[PBEsol] Sc4SnTe3 in Pm-3m: density = 5.779 g/cm³, mean distance to the nearest neighbour = 2.903 Å, lattice constant a = 5.807 Å, mean distance from the Sn site to its 6 nearest neighbours = 2.903 Å
[HSE06] Mg6Zn4Se2TeS7 in Pm: calculated band gap = 1.98 eV
[HSE06] ordered ZnTe0.75Se0.25 in #215, vacant Zn site: transition level above valence band (-1/-2) = 0.60 eV, transition level below conduction band (-1/-2) = 1.48 eV
[r2SCAN] TiAl/CdSe(000-1) Schottky junction: interface energy = -0.08 J/m²